{"formula": "baddeleyite-type TiO2", "sg": "#14", "case": "carbon-on-oxygen substitution (C_{O}), Wyck. 4e, frac. coords [0.05, 0.74, 0.54]", "xc": "r²SCAN with HSE06 band edges", "zero-phonon line (ZPL) for hole capture at q = -2 [eV]": 2.15, "relaxation energy for hole capture in charge state -2 [eV]": 0.62, "average vibrational quantum for hole capture by a center of charge -2 [meV]": 63, "lower bound on the electron–phonon coupling strength (Huang–Rhys S) for hole capture at defect charge -2": 9.7, "classical hole capture barrier from the configuration coordinate diagram (initial charge -2) [eV]": 0.96, "free-to-bound emission peak (radiative hole capture, initial q = -2) [eV]": 1.54}
{"formula": "2H-WSe2", "case": "copper-on-tungsten substitution (Cu_{W})", "xc": "r²SCAN+rVV10 with HSE06 band edges", "ZPL position for electron capture by a center of charge 0 [eV]": 0.82, "relaxation energy for electron capture in charge state 0 [eV]": 0.05, "E_em (radiative e⁻ capture, initial charge 0) [eV]": 0.76, "emission bandwidth at 300 K for electron capture by a center of charge 0 [eV]": 0.13}
{"formula": "VZnAgO4", "sg": "#82", "case": "silicon-on-vanadium substitution (Si_{V})", "xc": "r²SCAN with HSE06 band edges", "remark": "further charges may be stable", "ZPL position for electron capture by a center of charge 0 [eV]": 2.35, "relaxation energy for electron capture in charge state 0 [eV]": 0.80, "⟨ħω⟩ (e⁻ capture, initial q = 0) [meV]": 47, "classical electron capture barrier ΔE_b (initial charge 0) [eV]": 0.76, "E_em (radiative e⁻ capture, initial charge 0) [eV]": 1.56, "emission bandwidth at 300 K for electron capture by a center of charge 0 [eV]": 0.54}
{"formula": "wurtz-stannite CdLi2SiS4", "case": "nickel-on-lithium substitution (Ni_{Li})", "xc": "r²SCAN with HSE06 band edges", "remark": "further charges may be stable", "ZPL position for electron capture by a center of charge +1 [eV]": 1.98, "relaxation energy for electron capture in charge state +1 [eV]": 0.36, "⟨ħω⟩ (e⁻ capture, initial q = +1) [meV]": 41, "lower bound on the Huang–Rhys factor S for electron capture in charge state +1": 8.7, "classical electron capture barrier ΔE_b (initial charge +1) [eV]": 1.86, "E_em (radiative e⁻ capture, initial charge +1) [eV]": 1.63}
{"formula": "WSeS", "sg": "#164", "case": "missing selenium atom (v_{Se})", "xc": "r²SCAN+rVV10 with HSE06 band edges", "zero-phonon line (ZPL) for hole capture at q = -1 [eV]": 1.05, "relaxation energy for hole capture in charge state -1 [eV]": 0.11, "average vibrational quantum for hole capture by a center of charge -1 [meV]": 20, "lower bound on the electron–phonon coupling strength (Huang–Rhys S) for hole capture at defect charge -1": 5.5, "classical hole capture barrier from the configuration coordinate diagram (initial charge -1) [eV]": 2.01, "free-to-bound emission peak (radiative hole capture, initial q = -1) [eV]": 0.94}
{"formula": "Ca2SiSe4", "sg": "Pnma", "case": "Br on Se's site, site 4c at 0.41 0.25 0.25", "xc": "r²SCAN+rVV10 with HSE06 band edges", "zero-phonon line (ZPL) for hole capture at q = 0 [eV]": 2.26, "relaxation energy for hole capture in charge state 0 [eV]": 0.85, "average vibrational quantum for hole capture by a center of charge 0 [meV]": 21, "lower bound on the electron–phonon coupling strength (Huang–Rhys S) for hole capture at defect charge 0": 41.5, "classical hole capture barrier from the configuration coordinate diagram (initial charge 0) [eV]": 0.58, "free-to-bound emission peak (radiative hole capture, initial q = 0) [eV]": 1.41}
{"formula": "calcium-ferrite-type Co2CaO4", "case": "nickel-on-cobalt substitution (Ni_{Co}), Wyck. 4c, x/a = 0.06, y/b = 0.25, z/c = 0.39", "xc": "r²SCAN with HSE06 band edges", "ZPL position for electron capture by a center of charge 0 [eV]": 1.81, "relaxation energy for electron capture in charge state 0 [eV]": 0.15, "E_em (radiative e⁻ capture, initial charge 0) [eV]": 1.65, "emission bandwidth at 300 K for electron capture by a center of charge 0 [eV]": 0.21}
{"formula": "Li2In2SiSe6", "sg": "Cc", "case": "Cr on Li's site, site 4a at 0 0.1 0", "xc": "r²SCAN+rVV10 with HSE06 band edges", "zero-phonon line (ZPL) for hole capture at q = 0 [eV]": 1.71, "relaxation energy for hole capture in charge state 0 [eV]": 0.26, "average vibrational quantum for hole capture by a center of charge 0 [meV]": 24, "lower bound on the electron–phonon coupling strength (Huang–Rhys S) for hole capture at defect charge 0": 10.8, "classical hole capture barrier from the configuration coordinate diagram (initial charge 0) [eV]": 2.00, "free-to-bound emission peak (radiative hole capture, initial q = 0) [eV]": 1.45}
{"formula": "defect spinel Ti3Zn2O8", "case": "dysprosium-on-zinc substitution (Dy_{Zn})", "xc": "r²SCAN with HSE06 band edges", "remark": "further charges may be stable", "zero-phonon line (ZPL) for hole capture at q = 0 [eV]": 4.20, "relaxation energy for hole capture in charge state 0 [eV]": 0.78, "average vibrational quantum for hole capture by a center of charge 0 [meV]": 77, "lower bound on the electron–phonon coupling strength (Huang–Rhys S) for hole capture at defect charge 0": 10.1, "classical hole capture barrier from the configuration coordinate diagram (initial charge 0) [eV]": 3.76, "free-to-bound emission peak (radiative hole capture, initial q = 0) [eV]": 3.42}
{"formula": "antifluorite K2PtCl6", "sg": "Fm-3m", "case": "O on Cl's site", "xc": "r²SCAN+rVV10 with HSE06 band edges", "zero-phonon line (ZPL) for hole capture at q = -1 [eV]": 2.84}
{"formula": "CaGeO3", "sg": "P-1", "case": "N on O's site, site 2i at 0.2 0.98 0.38", "xc": "r²SCAN with HSE06 band edges", "remark": "further charges may be stable", "ZPL position for electron capture by a center of charge 0 [eV]": 2.87, "relaxation energy for electron capture in charge state 0 [eV]": 1.25, "⟨ħω⟩ (e⁻ capture, initial q = 0) [meV]": 59, "lower bound on the Huang–Rhys factor S for electron capture in charge state 0": 21.2, "classical electron capture barrier ΔE_b (initial charge 0) [eV]": 0.52, "E_em (radiative e⁻ capture, initial charge 0) [eV]": 1.62}
{"formula": "Cd3BeSe4", "sg": "P-43m", "case": "V on Cd's site", "xc": "r²SCAN+rVV10 with HSE06 band edges", "zero-phonon line (ZPL) for hole capture at q = 0 [eV]": 1.38, "relaxation energy for hole capture in charge state 0 [eV]": 0.45, "average vibrational quantum for hole capture by a center of charge 0 [meV]": 26, "lower bound on the electron–phonon coupling strength (Huang–Rhys S) for hole capture at defect charge 0": 17.2, "classical hole capture barrier from the configuration coordinate diagram (initial charge 0) [eV]": 0.48, "free-to-bound emission peak (radiative hole capture, initial q = 0) [eV]": 0.93}
{"formula": "ZnTmCsSe3", "sg": "#63", "case": "missing selenium atom (v_{Se}), crystallographic site 8f, atomic coordinates (0, 0.38, 0.56)", "xc": "r²SCAN+rVV10 with HSE06 band edges", "remark": "further charges may be stable", "ZPL position for electron capture by a center of charge +1 [eV]": 1.88, "relaxation energy for electron capture in charge state +1 [eV]": 0.83, "⟨ħω⟩ (e⁻ capture, initial q = +1) [meV]": 16, "lower bound on the Huang–Rhys factor S for electron capture in charge state +1": 51.9, "classical electron capture barrier ΔE_b (initial charge +1) [eV]": 0.33, "E_em (radiative e⁻ capture, initial charge +1) [eV]": 1.04}
{"formula": "wurtzite GaP", "sg": "P63mc", "case": "interstitial H", "xc": "r²SCAN with HSE06 band edges", "ZPL position for electron capture by a center of charge 0 [eV]": 1.30, "relaxation energy for electron capture in charge state 0 [eV]": 0.81, "⟨ħω⟩ (e⁻ capture, initial q = 0) [meV]": 43, "classical electron capture barrier ΔE_b (initial charge 0) [eV]": 0.07}
{"formula": "HfCs2F6", "sg": "#164", "case": "chlorine-on-fluorine substitution (Cl_{F})", "xc": "r²SCAN with HSE06 band edges", "remark": "further charges may be stable", "ZPL position for electron capture by a center of charge +1 [eV]": 7.69, "relaxation energy for electron capture in charge state +1 [eV]": 2.75, "E_em (radiative e⁻ capture, initial charge +1) [eV]": 4.94, "emission bandwidth at 300 K for electron capture by a center of charge +1 [eV]": 0.93}
{"formula": "SnGaBaH", "sg": "#156", "case": "nitrogen-on-tin substitution (N_{Sn})", "xc": "r²SCAN with HSE06 band edges", "zero-phonon line (ZPL) for hole capture at q = 0 [eV]": 0.51, "relaxation energy for hole capture in charge state 0 [eV]": 0.10, "free-to-bound emission peak (radiative hole capture, initial q = 0) [eV]": 0.41, "photoluminescence linewidth at 300 K for recombination of a valence-band hole with the defect in charge state 0 [eV]": 0.17}